{"compound": "Th2RbSe6", "space_group": "Immm", "method": "r²SCAN+rVV10", "width of the hyperbolic range of photon energy [eV]": 1.37, "chroma C*": 6, "lightness L*": 52, "redness a*": 6, "yellowness b*": -2, "least plasma energy over polarisations [eV]": 0.05}